Computed values

Task: estimate the r2SCAN+U result for MgMn5O24P6Ti (space group P1).
Answer: cell volume 457.7 Å³ and number of atoms in the cell 37

Q: What does rVV10 give for hafnium molybdenum selenide (HfMo2Se8) (space group P-3m1)?
A: The cell volume is 319.3 Å³ and the number of atoms in the cell is 11.